## Zr4RhIr2 (R-3m, No. 166)
DFT (r2SCAN) results
Bader partial charge averaged over Zr sites: 1.57 e
Bader partial charge averaged over Rh sites: -1.28 e
Bader partial charge averaged over Ir sites: -2.50 e

## Sc3PTe (P2_1/m, No. 11)
DFT (r2SCAN) results
per-atom electron population of the occupied Te(5p) states: 4.6
band center ε_5p − EF of occupied Te states: -4.39 eV

## Ca2Rh2Hg (Immm, No. 71)
OFR2 results
heat of formation: -0.39 eV per atom

## GaGeTe/ZrNCl vdW heterojunction
r2SCAN+rVV10 with HSE06 band edges results
remark: this method failed a lab check: barrier for holes
VBM of ZrNCl relative to GaGeTe: -2.126 eV

## L10 AuCu
HSE12 results
lowest Γ-point phonon frequency excluding acoustic modes (imaginary reported as negative): 129.0 cm-1

## Sc4SnSe3 (Cmmm), -2.25% biaxial strain in the (010) plane
DFT (r2SCAN) results
electronic DOS in a window of about ±0.2 eV centered on the Fermi energy: 0.430 states/eV per atom
direction-averaged in-plane stress σip (positive for tension): -5.232 GPa

## ZrSnTeS3, 2D form
DFT (PBEsol) results
remark: doubtful
vacuum work function: 5.59 eV

## BaAl4 (Imma, No. 74)
DFT (r2SCAN) results
shear modulus μ: 31 GPa
Young's modulus: 76 GPa

## SrCa3Au (Pm-3m, No. 221)
DFT (r2SCAN) results
magnetic moment per atom: 0.01 μB per atom

## film of CeO2(110) (Fm-3m) on LaGaO3(001) (Pnma)
r2SCAN+rVV10 with HSE06 band edges results
VBM of CeO2 relative to LaGaO3: -0.19 eV
CBM of CeO2 relative to LaGaO3: -2.22 eV

## Dion–Jacobson rubidium calcium tantalate, n-type carriers
HSE06 with spin–orbit coupling results
thermopower at 600 K for a doping level of 1e+18 cm⁻³: -491 μV/K
thermopower at 600 K for a doping level of 1e+19 cm⁻³: -293 μV/K
thermopower at 600 K for a doping level of 1e+20 cm⁻³: -104 μV/K

## ZrTi2VC4 (C2/m), -3.6% biaxial strain in the (001) plane, other dimensions held
DFT-LDA results
energy difference ΔE with respect to the unstrained lattice: 62.98 meV atom⁻¹
direction-averaged in-plane stress σip (positive for tension): -30.05 GPa